Crystal, Symmetry, Functional, Result
Mn2Co3Ni3, P-4m2, GGA-PBE, unit cell volume 88.68 Å³; number of formula units Z 1
PdRb2BrCl2I, "Amm2, orthorhombic", r²SCAN, unit cell volume (14 atoms) 502.1 Å³
InZnY, "P63/mmc, hexagonal", r²SCAN, unit cell volume (6 atoms) 135.7 Å³; volume per atom 22.61 Å³
Pt2Cu3, I4/mmm, EAM (force field), unit cell volume 129.2 Å³; number of formula units Z 2
Al2ZnGeN4, "P-42m, tetragonal", r²SCAN, unit cell volume 86.56 Å³; number of formula units Z 1
Zn3Cd3MgS7, "R3m, rhombohedral", PET-OMat-S (machine-learned potential), "unit cell volume (hexagonal axes, 42 atoms) 970.0 Å³"
Nb3Mo5N8, Cm, GGA-PBE, unit cell volume 332.3 Å³; number of formula units Z 2
K8SeO3, "Pm-3m, cubic", MACE-MPA-0+D3(BJ) (machine-learned potential), unit cell volume (12 atoms) 305.1 Å³
CaAg2SiSSe3, "Cm, monoclinic", r²SCAN, unit cell volume 407.5 Å³; number of atoms in the cell 16; volume per atom 25.47 Å³
Sn8AuPd, "C222, orthorhombic", PET-OMat-S (machine-learned potential), unit cell volume (20 atoms) 514.0 Å³
BiCu2LaO2Te2, "Cmm2, orthorhombic", r²SCAN, unit cell volume 962.0 Å³; number of atoms in the cell 48; volume per atom 20.04 Å³
Mg6AlSn, Amm2, r2SCAN+SOC, unit cell volume (Z = 2) 346.6 Å³; volume per atom 21.66 Å³